Calculated properties

HCoO2 (Cmcm) was studied in PBEsol, where its unit cell volume (16 atoms) equals 120.0 Å³.
Within r2SCAN+rVV10, TiFe2Zn (P4/mmm) (remark: doubtful) is found to have a unit cell volume of 52.03 Å³, a number of formula units Z of 1 and a volume per atom of 13.01 Å³.
Within r²SCAN, BaWCu2 (Pmma) is found to have a unit cell volume of 1831 Å³ and a number of formula units Z of 20.
LiInSeS (I212121) was studied in vdW-DF3-opt2, where its unit cell volume equals 388.9 Å³ and its number of atoms in the cell equals 16.
Within SevenNet-l3i5+D3(BJ) (machine-learned potential), CI3F3Si (C2/m) is found to have a unit cell volume of 892.0 Å³, a number of atoms in the cell of 32 and a volume per atom of 27.88 Å³.
Within GFN1-xTB (tight binding), IrCoNi2Si4 (Pm) (remark: doubtful: it relaxed to a cell whose proportions differ from the given one's by over 8%) is found to have a unit cell volume (Z = 1) of 110.5 Å³.
LaH2Br (C2/m) was studied in BEEF-vdW, where its unit cell volume equals 315.5 Å³ and its number of atoms in the cell equals 16.
Cu2AgB (R3m) was studied in r²SCAN, where its unit cell volume (hexagonal axes, 12 atoms) equals 144.4 Å³.
TiTaIn2 (P4/mmm) was studied in MACE-MPA-0 (machine-learned potential), where its unit cell volume (Z = 1) equals 76.74 Å³ and its volume per atom equals 19.18 Å³.
Within rev-vdW-DF2, ScGe2SbTe5 (P3m1) is found to have a unit cell volume (9 atoms) of 262.2 Å³ and a volume per atom of 29.14 Å³.
Within HSE06+D3, fcc Ar (Fm-3m) is found to have a unit cell volume (4 atoms) of 174.6 Å³ and a volume per atom of 43.65 Å³.
PtSnO (Pca21) was studied in MACE-MPA-0 (machine-learned potential), where its unit cell volume equals 199.0 Å³ and its number of atoms in the cell equals 12.